Calculated properties

| compound | symmetry | method | result |
|---|---|---|---|
| Ga2SnVO4 | P2_1/m | r2SCAN+U+rVV10 | cell volume per atom 13 Å³ per atom |
| CsZnUS3 | Cmcm | HSE | calculated smallest direct gap 0.96 eV |